Simulation summary

- Ca3Ga2P4 (space group Pnnm), evaluated at temperature T = 600 K: r²SCAN size of cubic forces relative to harmonic forces in per cent for classical thermal motion 27, percent of heat-carrying phonon scattering due to four-phonon processes 14, percent of lattice heat conduction due to interband phonon tunneling 16